First-principles data

WC gives OsV2 (P-3m1) (using the Nb2Os cell parameters) a density of states N(E) averaged over approximately EF ± 0.2 eV of 0.757 states/eV per atom.

r2SCAN gives CLa2NiPd (P4/mmm) a principal EFG component Vzz at the C site of -2.55 ×10²¹ V/m² and a ηQ(C) of 0.00.

HSE06 gives the (10-10) surface of Ca4V2O9 (P-3c1) (ending in 2 Ca over O, from the bulk band edges) a CBM depth below vacuum of 0.8 eV.

r2SCAN predicts that La4Mg3Rh2 (P2/m) has a mean atoms-in-molecules (AIM) charge on La of 1.01 e, a mean atoms-in-molecules (AIM) charge on Mg of 0.01 e and a mean atoms-in-molecules (AIM) charge on Rh of -2.04 e.

HSE06 gives TlInMnSnI6 (R3) an enthalpy of formation of -0.7 eV/atom.

r2SCAN+U predicts that Mg3MnO4 (Cmmm) has a Bader volume averaged over Mg sites of 4.5 Å3, a Bader volume averaged over Mn sites of 9.2 Å3 and a Bader volume averaged over O sites of 13.8 Å3.

r2SCAN+U+rVV10 predicts that I4LiTi (P2/m) has a titanium site moment of 0.97 Bohr magnetons.

PET-OMat-S (machine-learned potential) predicts that MoPtRhRu (Pmmm) has a lowest Γ-point phonon frequency excluding acoustic modes (imaginary reported as negative) of 64.76 cm^-1.

HSE06 predicts that C8H6N4OS (P-1) has a theoretical bandgap energy of 3.7 eV.

r2SCAN predicts that Ge2K2O7Zr (C2/c) has a Bader volume averaged over K sites of 18.8 Å3, a Bader volume averaged over Zr sites of 10.1 Å3, a Bader volume averaged over Ge sites of 7.8 Å3 and a Bader volume averaged over O sites of 15.8 Å3.

PBEsol+DMFT predicts that Ag2MnO6W (R3) has a largest screened d-shell local moment in the paramagnetic phase of 2.955 Bohr magnetons and a maximum short-time (τ = 0) d-shell moment of 3.147 Bohr magnetons.

r2SCAN+SOC predicts that Sr2Bi2O2Te3 (C2/m) (remark: The undoped crystal's own electrons and holes change the coefficient by 10 μV/K or more up to 10¹⁹ per cm³ at 900 K, and the second set's often at heavier doping and lower temperature too. Those values hang on the gap, and on giving electrons and holes the same relaxation time. r2SCAN usually makes a gap too narrow. HSE06 gives these bands a gap of 0.84 eV) has a S (undoped, 600 K) of 207 uV/K and a S (undoped, 900 K) of 164 uV/K.

r2SCAN predicts that CaMg5P4 (P-3m1) has a lowest Γ-point phonon frequency excluding acoustic modes (imaginary reported as negative) of 88.82 cm^-1, an average electronic part of the relative permittivity of 7.414, a long-wavelength refractive index n∞ averaged over polarisation directions of 2.723 and a ne − no of 0.087.

r2SCAN gives GeNb2Ti (Cmcm) a hyperbolic bandwidth of 0.00 eV and an average interband ε₂ between 800 and 2500 nm of 52.

r2SCAN+rVV10 predicts that P21/m Ir4Si5(100) on P63/mmc MoTe2(0001) has a closest atomic contact across the interface of 2.59 Å and a dipole-induced potential shift at the interface of 0.52 eV.

HSE06 predicts that C3Ge2Si2Sn (P1) has an a of 4.866 Å, a cell length b of 4.876 Å, a c lattice constant of 5.820 Å, a density of 5.208 g cm⁻³, an average nearest-neighbor distance of 2.005 Å and a distance from silicon to the closest atom in its first coordination shell of 1.903 Å.

r2SCAN predicts that Ho2CuB4O10 (P21/c) has a 300 K effective density of valence-band states NV of 1.2e+21 cm^-3, a spacing between the uppermost valence band and the next one of like spin of 0.00 eV and an energy distance to the opposite-spin VBM of 0.34 eV.

r2SCAN+rVV10 gives Ti0.38Nb0.29Si0.17Al0.16O2.065 glass (remark: a learned potential made the glass) a Cahill-Pohl lower limit to the thermal conductivity at 300 K of 1.1 W/(m·K), a high-temperature limit of the Cahill-Pohl minimum thermal conductivity of 1.2 W/(m·K), a longitudinal wave velocity of 5.71 km s⁻¹ and a transverse elastic wave velocity of 3.12 km s⁻¹.

r2SCAN gives PbCa2CuSi2O8 (P-3m1) (on the lattice of BaCa2CuSi2O8) a net magnetization of 0.1 μB per atom.

r2SCAN+rVV10 predicts that Bi2Sr2Te5 (P-3m1) has an electron affinity of an isolated layer of 4.43 eV, a layer thickness between outermost atomic planes of 15.30 Å, a monolayer strain on release from the crystal of -0.4 %, a bulk interlayer spacing of 18.15 Å and a minimum interlayer atom–atom distance of 3.91 Å.

r2SCAN+U predicts that F9Na3NiZn2 (P-3m1) has an E_above_hull of 76 meV per atom and a density of 3.80 g cm⁻³.

r2SCAN gives HfW (P2_1/m) (using the TiW cell parameters) an average nearest-neighbor distance of 2.693 Å and an average distance from the Hf site to its 14 nearest neighbors of 2.944 Å.

r2SCAN+rVV10 gives PoO(TeO3) (C2/c) an enthalpy of formation of -1.1 eV/atom.

r2SCAN gives CuPdSi2Sr (I-4m2) an interband part of Im ε(ω) at a photon energy of 3 eV of 9.7 and an interband part of Im ε(ω) at a photon energy of 5 eV of 6.4.